r2SCAN+U run on SrMg30NiO32 [P4/mmm] finished: average QTAIM atomic volume of Sr = 13.1 Å³, average QTAIM atomic volume of Mg = 4.5 Å³, average QTAIM atomic volume of Ni = 8.6 Å³, average QTAIM atomic volume of O = 14.2 Å³
r2SCAN meta-GGA run on BaAg10In2 [Fmmm] finished: average QTAIM atomic volume of Ba = 25.9 Å³, average QTAIM atomic volume of Ag = 20.2 Å³, average QTAIM atomic volume of In = 20.2 Å³
r2SCAN meta-GGA run on CaGa6Al2 [Immm] finished: average QTAIM atomic volume of Ca = 14.9 Å³, average QTAIM atomic volume of Ga = 22.2 Å³, average QTAIM atomic volume of Al = 13.6 Å³
r2SCAN meta-GGA run on PaFeSi [Cmcm] finished: average QTAIM atomic volume of Pa = 20.3 Å³, average QTAIM atomic volume of Fe = 13.8 Å³, average QTAIM atomic volume of Si = 17.5 Å³
r2SCAN+rVV10 run on Sr4PtAsO [I4mm] finished: average QTAIM atomic volume of Sr = 19.8 Å³, average QTAIM atomic volume of Pt = 45.6 Å³, average QTAIM atomic volume of As = 45.5 Å³, average QTAIM atomic volume of O = 15.6 Å³
r2SCAN+U run on Ag2PuCl6 [P42/mnm] finished: average QTAIM atomic volume of Ag = 19.2 Å³, average QTAIM atomic volume of Pu = 18.4 Å³, average QTAIM atomic volume of Cl = 30.8 Å³
r2SCAN meta-GGA run on Sc5VRu6 [Cmmm] finished: average QTAIM atomic volume of Sc = 9.8 Å³, average QTAIM atomic volume of V = 10.4 Å³, average QTAIM atomic volume of Ru = 21.5 Å³
r2SCAN meta-GGA run on ZrCoPtZn [F-43m] finished: average QTAIM atomic volume of Zr = 12.5 Å³, average QTAIM atomic volume of Co = 14.2 Å³, average QTAIM atomic volume of Pt = 22.4 Å³, average QTAIM atomic volume of Zn = 12.5 Å³
r2SCAN meta-GGA run on RaCaGdBiO6 [C2/c] finished: average QTAIM atomic volume of Ra = 25.0 Å³, average QTAIM atomic volume of Ca = 13.7 Å³, average QTAIM atomic volume of Gd = 14.3 Å³, average QTAIM atomic volume of Bi = 12.5 Å³, average QTAIM atomic volume of O = 15.1 Å³
r2SCAN meta-GGA run on pyrochlore Gd2Ru2O7 finished: average QTAIM atomic volume of Gd = 13.9 Å³, average QTAIM atomic volume of Ru = 11.1 Å³, average QTAIM atomic volume of O = 12.0 Å³
r2SCAN meta-GGA run on BaAg4Si2 [Cmmm] finished: average QTAIM atomic volume of Ba = 24.5 Å³, average QTAIM atomic volume of Ag = 19.8 Å³, average QTAIM atomic volume of Si = 19.9 Å³
r2SCAN meta-GGA run on VCoAl5 [P4/mmm] finished: average QTAIM atomic volume of V = 13.4 Å³, average QTAIM atomic volume of Co = 28.7 Å³, average QTAIM atomic volume of Al = 12.3 Å³
r2SCAN meta-GGA run on Au7Ga5 [P-1] finished: average QTAIM atomic volume of Au = 20.5 Å³, average QTAIM atomic volume of Ga = 13.7 Å³
r2SCAN+rVV10 run on C8H6Br2Cu2N4 [P21/c] finished: average QTAIM atomic volume of Cu = 14.2 Å³, average QTAIM atomic volume of C = 10.0 Å³, average QTAIM atomic volume of N = 12.0 Å³, average QTAIM atomic volume of H = 6.5 Å³, average QTAIM atomic volume of Br = 37.3 Å³
r2SCAN+rVV10 run on LiHgInBr4 [C2/m] finished: average QTAIM atomic volume of Li = 4.0 Å³, average QTAIM atomic volume of Hg = 40.9 Å³, average QTAIM atomic volume of In = 18.5 Å³, average QTAIM atomic volume of Br = 41.1 Å³
r2SCAN+rVV10 run on MnTa2Se6 [C2/m] finished: average QTAIM atomic volume of Mn = 10.3 Å³, average QTAIM atomic volume of Ta = 13.5 Å³, average QTAIM atomic volume of Se = 26.7 Å³
r2SCAN meta-GGA run on VRuB2 [Pmc21] finished: average QTAIM atomic volume of V = 8.4 Å³, average QTAIM atomic volume of Ru = 13.7 Å³, average QTAIM atomic volume of B = 7.6 Å³
r2SCAN meta-GGA run on Nb6Cr5Mn [Immm] finished: average QTAIM atomic volume of Nb = 15.6 Å³, average QTAIM atomic volume of Cr = 13.9 Å³, average QTAIM atomic volume of Mn = 14.9 Å³
r2SCAN meta-GGA run on ScNbSnC [P63mc] finished: average QTAIM atomic volume of Sc = 10.7 Å³, average QTAIM atomic volume of Nb = 14.3 Å³, average QTAIM atomic volume of Sn = 27.3 Å³, average QTAIM atomic volume of C = 14.2 Å³
r2SCAN+rVV10 run on C12H24CdCl6N4O2 [P-1] finished: average QTAIM atomic volume of N = 12.9 Å³, average QTAIM atomic volume of H = 4.0 Å³, average QTAIM atomic volume of Cd = 15.9 Å³, average QTAIM atomic volume of C = 10.0 Å³, average QTAIM atomic volume of O = 18.8 Å³, average QTAIM atomic volume of Cl = 31.4 Å³
r2SCAN meta-GGA run on PbPaF7 [P21/m] finished: average QTAIM atomic volume of Pb = 20.6 Å³, average QTAIM atomic volume of Pa = 15.1 Å³, average QTAIM atomic volume of F = 14.2 Å³
r2SCAN+rVV10 run on BiIn2Se4 [Imma] finished: average QTAIM atomic volume of Bi = 24.0 Å³, average QTAIM atomic volume of In = 21.7 Å³, average QTAIM atomic volume of Se = 34.2 Å³
r2SCAN meta-GGA run on Ba2MgB6O12 [R-3] finished: average QTAIM atomic volume of Ba = 23.6 Å³, average QTAIM atomic volume of Mg = 4.8 Å³, average QTAIM atomic volume of B = 1.5 Å³, average QTAIM atomic volume of O = 14.9 Å³
r2SCAN meta-GGA run on Zr2NiAl5 [Pbam] finished: average QTAIM atomic volume of Zr = 15.8 Å³, average QTAIM atomic volume of Ni = 18.3 Å³, average QTAIM atomic volume of Al = 16.2 Å³
r2SCAN meta-GGA run on NbZn4 [Imma] finished: average QTAIM atomic volume of Nb = 15.8 Å³, average QTAIM atomic volume of Zn = 14.5 Å³
r2SCAN meta-GGA run on Y6PdCu5 [Cmmm] finished: average QTAIM atomic volume of Y = 16.5 Å³, average QTAIM atomic volume of Pd = 28.9 Å³, average QTAIM atomic volume of Cu = 24.6 Å³
r2SCAN meta-GGA run on Mn2CoGe [P4/mmm] finished: average QTAIM atomic volume of Mn = 11.5 Å³, average QTAIM atomic volume of Co = 13.3 Å³, average QTAIM atomic volume of Ge = 17.0 Å³
r2SCAN meta-GGA run on BaIrAl [Pnma] finished: average QTAIM atomic volume of Ba = 27.5 Å³, average QTAIM atomic volume of Ir = 38.5 Å³, average QTAIM atomic volume of Al = 11.7 Å³
r2SCAN+rVV10 run on NaAgPbCl4 [Imma] finished: average QTAIM atomic volume of Na = 9.0 Å³, average QTAIM atomic volume of Ag = 24.5 Å³, average QTAIM atomic volume of Pb = 23.9 Å³, average QTAIM atomic volume of Cl = 32.7 Å³
r2SCAN meta-GGA run on CaCu2As2 [I4/mmm] finished: average QTAIM atomic volume of Ca = 13.9 Å³, average QTAIM atomic volume of Cu = 14.0 Å³, average QTAIM atomic volume of As = 23.6 Å³
r2SCAN+rVV10 run on Zr2Te3 [C2/m] finished: average QTAIM atomic volume of Zr = 15.9 Å³, average QTAIM atomic volume of Te = 36.4 Å³
r2SCAN meta-GGA run on Ba2RhRuO6 [C2/m] finished: average QTAIM atomic volume of Ba = 21.9 Å³, average QTAIM atomic volume of Rh = 11.2 Å³, average QTAIM atomic volume of Ru = 9.9 Å³, average QTAIM atomic volume of O = 12.1 Å³